Q: What does r2SCAN+rVV10 give for Tl2PbHgCl4 in C2/m?
A: The field gradient Vzz (Tl) is 4.61 ×10²¹ V/m², the field gradient Vzz (Pb) is 8.45 ×10²¹ V/m² and the field gradient's asymmetry (Pb) is 0.56.

Task: estimate the r²SCAN result for AlGeW6 in Pm-3.
Answer: field gradient Vzz (W) 9.14 ×10²¹ V/m², field gradient's asymmetry (W) 0.21, field gradient Vzz (Al) 0.00 ×10²¹ V/m² and field gradient Vzz (Ge) 0.00 ×10²¹ V/m²

Q: What does r²SCAN give for InLa6Sc in P4/mmm?
A: The field gradient Vzz (In) is 3.28 ×10²¹ V/m², the field gradient's asymmetry (In) is 0.00, the quadrupole coupling size (In) is 61.2 MHz and the highest NQR line (In) is 10.2 MHz.

Q: What does r²SCAN give for FePt5As in P4/mmm?
A: The field gradient Vzz (Fe) is -1.15 ×10²¹ V/m², the field gradient's asymmetry (Fe) is 0.97, the field gradient Vzz (As) is 1.43 ×10²¹ V/m², the field gradient's asymmetry (As) is 0.05, the quadrupole coupling size (As) is 10.7 MHz and the highest NQR line (As) is 5.37 MHz.

Q: What does r2SCAN+rVV10 give for Bi2CsNaPd in Cmcm?
A: The field gradient Vzz (Cs) is -3.45 ×10²¹ V/m², the field gradient's asymmetry (Cs) is 0.82, the quadrupole coupling size (Cs) is 0.286 MHz, the highest NQR line (Cs) is 0.057 MHz, the field gradient Vzz (Na) is 0.81 ×10²¹ V/m² and the field gradient's asymmetry (Na) is 0.16.

Task: estimate the r²SCAN result for CoGe2LaMn in I-4m2.
Answer: field gradient Vzz (La) -1.43 ×10²¹ V/m², field gradient's asymmetry (La) 0.00, quadrupole coupling size (La) 7.12 MHz, highest NQR line (La) 1.53 MHz, field gradient Vzz (Mn) -0.70 ×10²¹ V/m² and field gradient's asymmetry (Mn) 0.00

Task: estimate the r²SCAN result for CaIrF6 in Fm-3m.
Answer: field gradient Vzz (Ca) -1.73 ×10²¹ V/m², field gradient's asymmetry (Ca) 0.00, quadrupole coupling size (Ca) 1.70 MHz, highest NQR line (Ca) 0.365 MHz, field gradient Vzz (F) 18.6 ×10²¹ V/m² and field gradient's asymmetry (F) 0.00

Task: estimate the r²SCAN result for CuLa3O6 in Cmc21.
Answer: field gradient Vzz (Cu) -8.79 ×10²¹ V/m², field gradient's asymmetry (Cu) 0.29, quadrupole coupling size (Cu) 46.8 MHz and highest NQR line (Cu) 23.7 MHz

Task: estimate the r2SCAN+U result for AlCoF6Fr in Imma.
Answer: field gradient Vzz (Fr) -1.50 ×10²¹ V/m², field gradient's asymmetry (Fr) 0.77, field gradient Vzz (Co) 9.28 ×10²¹ V/m², field gradient's asymmetry (Co) 0.38, quadrupole coupling size (Co) 94.3 MHz and highest NQR line (Co) 19.9 MHz

Q: What does r²SCAN give for Fe5VZr4 in P4/mmm?
A: The field gradient Vzz (V) is -0.91 ×10²¹ V/m², the field gradient's asymmetry (V) is 0.00, the quadrupole coupling size (V) is 1.14 MHz and the highest NQR line (V) is 0.245 MHz.

Q: What does r²SCAN give for Na3NpPb2S6 in C2/m?
A: The field gradient Vzz (Pb) is 1.61 ×10²¹ V/m² and the field gradient's asymmetry (Pb) is 0.29.

Task: estimate the r²SCAN result for AgF5Rh in C2/c.
Answer: field gradient Vzz (Ag) 1.32 ×10²¹ V/m², field gradient's asymmetry (Ag) 0.70, field gradient Vzz (Rh) -8.92 ×10²¹ V/m² and field gradient's asymmetry (Rh) 0.59

Task: estimate the r²SCAN result for RbKReH9 in Pnma.
Answer: field gradient Vzz (Rb) -4.26 ×10²¹ V/m², field gradient's asymmetry (Rb) 0.08, quadrupole coupling size (Rb) 13.7 MHz, highest NQR line (Rb) 6.87 MHz, field gradient Vzz (K) 0.34 ×10²¹ V/m² and field gradient's asymmetry (K) 0.05

Task: estimate the r²SCAN result for InPdTi2 in P4/mmm.
Answer: field gradient Vzz (Ti) 1.47 ×10²¹ V/m², field gradient's asymmetry (Ti) 0.00, quadrupole coupling size (Ti) 8.79 MHz, highest NQR line (Ti) 1.88 MHz, field gradient Vzz (Pd) -6.01 ×10²¹ V/m² and field gradient's asymmetry (Pd) 0.00

Q: What does r²SCAN give for AgBaGa in C2/m?
A: The field gradient Vzz (Ba) is 2.42 ×10²¹ V/m², the field gradient's asymmetry (Ba) is 0.08, the quadrupole coupling size (Ba) is 13.8 MHz, the highest NQR line (Ba) is 6.92 MHz, the field gradient Vzz (Ag) is 12.6 ×10²¹ V/m² and the field gradient's asymmetry (Ag) is 0.62.

Q: What does r²SCAN give for NASICON-type AgO12P3Ti2?
A: The field gradient Vzz (P) is 0.75 ×10²¹ V/m² and the field gradient's asymmetry (P) is 0.23.

Q: What does r²SCAN give for C2FLa2 in C2/c?
A: The field gradient Vzz (La) is 10.8 ×10²¹ V/m², the field gradient's asymmetry (La) is 0.72, the quadrupole coupling size (La) is 54.0 MHz, the highest NQR line (La) is 10.9 MHz, the field gradient Vzz (C) is -3.54 ×10²¹ V/m² and the field gradient's asymmetry (C) is 0.49.

Task: estimate the r²SCAN result for Ca8Mg4Sr in I4/mmm.
Answer: field gradient Vzz (Sr) -2.30 ×10²¹ V/m², field gradient's asymmetry (Sr) 0.00, quadrupole coupling size (Sr) 17.0 MHz, highest NQR line (Sr) 2.83 MHz, field gradient Vzz (Mg) 0.46 ×10²¹ V/m² and field gradient's asymmetry (Mg) 0.54

Task: estimate the r²SCAN result for AlCoSc in Pnma.
Answer: field gradient Vzz (Sc) 1.68 ×10²¹ V/m², field gradient's asymmetry (Sc) 0.72, quadrupole coupling size (Sc) 8.94 MHz, highest NQR line (Sc) 1.81 MHz, field gradient Vzz (Co) 3.00 ×10²¹ V/m² and field gradient's asymmetry (Co) 0.57

Task: estimate the r²SCAN result for As3Sb3Sc10 in P-62m.
Answer: field gradient Vzz (Sb) 7.89 ×10²¹ V/m², field gradient's asymmetry (Sb) 0.05, quadrupole coupling size (Sb) 104 MHz, highest NQR line (Sb) 31.1 MHz, field gradient Vzz (As) 4.14 ×10²¹ V/m² and field gradient's asymmetry (As) 0.14

Task: estimate the r²SCAN result for Ge2HgLa2 in P4/mbm.
Answer: field gradient Vzz (La) 9.77 ×10²¹ V/m², field gradient's asymmetry (La) 0.48, quadrupole coupling size (La) 48.7 MHz, highest NQR line (La) 10.2 MHz and field gradient Vzz (Ge) -12.2 ×10²¹ V/m²

Q: What does r²SCAN give for Ti4Co7Ge6 in Im-3m?
A: The field gradient Vzz (Ti) is 7.78 ×10²¹ V/m², the field gradient's asymmetry (Ti) is 0.05, the quadrupole coupling size (Ti) is 46.5 MHz, the highest NQR line (Ti) is 9.95 MHz, the field gradient Vzz (Ge) is 3.20 ×10²¹ V/m² and the field gradient's asymmetry (Ge) is 0.00.

Q: What does r²SCAN give for AgAl2Au2Cu2 in C2/m?
A: The field gradient Vzz (Cu) is -1.75 ×10²¹ V/m², the field gradient's asymmetry (Cu) is 0.13, the quadrupole coupling size (Cu) is 9.33 MHz, the highest NQR line (Cu) is 4.68 MHz and the field gradient Vzz (Ag) is -5.40 ×10²¹ V/m².

Q: What does r²SCAN give for As12BaFe4 skutterudite?
A: The field gradient Vzz (As) is -18.0 ×10²¹ V/m², the field gradient's asymmetry (As) is 0.49, the quadrupole coupling size (As) is 136 MHz and the highest NQR line (As) is 70.4 MHz.